{"compound": "amorphous Ge22Sb15Te33.4Se29.6", "method": "r2SCAN+D3", "remark": "a learned potential made the glass", "energy of formation (E_form) [eV/atom]": -0.078}
{"compound": "NaHTeOF6", "space_group": "P1, #1", "method": "HSE", "calculated VBM–CBM gap [eV]": 5.3}
{"compound": "La3CoIn3Sn2", "space_group": "P-62m, #189", "method": "r²SCAN", "PDOS(EF) of lanthanum 5d orbitals per eV per atom of La": 0.53, "PDOS(EF) of lanthanum 4f orbitals per eV per atom of La": 0.042, "PDOS(EF) of cobalt 3d orbitals per eV per atom of Co": 0.38, "PDOS(EF) of indium 5s orbitals per eV per atom of In": 0.022, "PDOS(EF) of indium 5p orbitals per eV per atom of In": 0.13, "PDOS(EF) of tin 5s orbitals per eV per atom of Sn": 0.008}
{"compound": "CuPd(110) on SnO2(110) (rutile structure)", "method": "r2SCAN+rVV10", "remark": "this method failed a lab check: a work of adhesion's change between two substrates", "W_sep [J m⁻²]": 1.61, "work of adhesion (capped at twice the metal surface energy) [J m⁻²]": 1.61, "contact angle (CA) [degrees]": 100}
{"compound": "ordered Sn0.25Ge0.75O2", "space_group": "Immm, #71", "method": "r²SCAN", "hole effective mass in the Fröhlich model [mₑ]": 1.4, "Fröhlich-model mass m* of conduction electrons [mₑ]": 0.25}
{"compound": "LaCr2C2", "space_group": "I4/mmm, #139", "method": "r²SCAN", "Drude plasma frequency [eV]": 3.36, "vF,rms [×10⁵ m/s]": 3.73, "ρλ [×10⁻¹⁶ Ω m²]": 17.9, "plasma frequency along the direction where it is lowest [eV]": 1.97, "maximum plasma frequency [eV]": 3.87, "best-axis ρλ [×10⁻¹⁶ Ω m²]": 14.1}
{"compound": "CaFeO3", "space_group": "P21/c", "method": "r2SCAN+U", "V/N [Å^3/atom]": 11}
{"compound": "HfTiMnFe", "space_group": "F-43m, #216", "method": "r²SCAN", "number of electrons in occupied 3d states per Fe atom": 6.8, "DOS-weighted average of E − EF over occupied Fe 3d states [eV]": -2.15}
{"compound": "MgSiO3", "space_group": "C2/m", "system": "+0.8% biaxial strain in the (001) plane", "method": "r²SCAN", "unit-cell parameter a [Å]": 12.60, "unit-cell edge length b [Å]": 2.914, "cell parameter along the c axis [Å]": 5.578, "mass density [g/cm3]": 3.311, "mean NN distance [Å]": 1.699, "shortest O nearest-neighbour distance [Å]": 1.592, "measured": "unstrained MgSiO3 (enstatite, orthorhombic, Pbca): density 3.2 g/cm³"}
{"compound": "Ba2Ta2O7", "space_group": "Cmcm", "method": "r²SCAN", "√⟨u²⟩ per Cartesian component for Ba at 0 K [Å]": 0.037, "√⟨u²⟩ per Cartesian component for Ta at 0 K [Å]": 0.027, "√⟨u²⟩ per Cartesian component for O at 0 K [Å]": 0.057}
{"compound": "double perovskite NiMnSc2O6", "method": "r2SCAN+U", "elastic constant C11 [GPa]": 338, "elastic constant C12 [GPa]": 157, "elastic constant C13 [GPa]": 123, "elastic constant C22 [GPa]": 423, "elastic constant C23 [GPa]": 151, "elastic constant C33 [GPa]": 248}
{"compound": "Ca3Ga4O9", "space_group": "Cmm2", "system": "electrons", "method": "HSE06 + SOC", "S (300 K, doping 1e+18 cm⁻³) [uV/K]": -370, "S (300 K, doping 1e+19 cm⁻³) [uV/K]": -182, "S (300 K, doping 1e+20 cm⁻³) [uV/K]": -54}
{"compound": "Sc3GaN", "space_group": "Pm-3m, #221", "method": "HSE", "V/N [Å^3/atom]": 17}
{"compound": "Ta2Mn", "space_group": "Cmcm, #63", "method": "r²SCAN", "nearest-neighbour bond length d(Ta–Mn) [Å]": 2.62}
{"compound": "La4PdO8", "space_group": "Cmmm, #65", "method": "GGA-PBEsol", "remark": "doubtful", "hole effective mass mh* harmonically averaged over directions [mₑ]": 3.675}
{"compound": "AgBiF4", "space_group": "P4/mmm", "method": "HSE", "calculated VBM–CBM gap [eV]": 3.8}
{"compound": "La2CuN2", "space_group": "I4/mmm, #139", "method": "r²SCAN", "avg. Bader vol. (La) [Å3]": 20.4, "avg. Bader vol. (Cu) [Å3]": 17.6, "avg. Bader vol. (N) [Å3]": 14.2}
{"compound": "MgCrB4", "space_group": "P6/mmm, #191", "method": "r²SCAN", "maximum ρλ over the transport axes [×10⁻¹⁶ Ω m²]": 125}
{"compound": "LaNbO4", "space_group": "P2/c", "method": "r²SCAN", "√⟨u_a²⟩ of O at 298 K [Å]": 0.084, "root mean square displacement (RMSD) of O along the crystallographic b axis at 298 K [Å]": 0.086, "root mean square atomic displacement (O, ∥ c, 298 K) [Å]": 0.087}
{"compound": "SrMgB2O5", "space_group": "P21/c, #14", "system": "substitutional F impurity at the O site, 4e Wyckoff site, (x, y, z) = (0.13, 0.18, 0.88)", "method": "r2SCAN with HSE06 band edges", "transition level (+1/−1) above Ev [eV]": 4.68, "transition level (+1/−1) below Ec [eV]": 1.95}
{"compound": "Ag2LiAsSe4", "space_group": "I-4", "method": "GGA-PBEsol", "V/N [Å^3/atom]": 24}
{"compound": "P6422 TaSi2(0001) on P63/mmc Nb4AlC3(0001)", "method": "r2SCAN+rVV10", "W_sep [J m⁻²]": 4.83, "d_min (film–substrate) [Å]": 2.54, "work function difference (film minus the substrate) [eV]": -0.26}
{"compound": "Rb2CaBr2I2", "space_group": "I4/mmm, #139", "method": "DD-r2SCANH", "calculated VBM–CBM gap [eV]": 6.4}
{"compound": "RbHg2S2Br", "space_group": "P21/m", "method": "r2SCAN+rVV10", "occupied Br 4p band center relative to the valence band maximum [eV]": -0.99}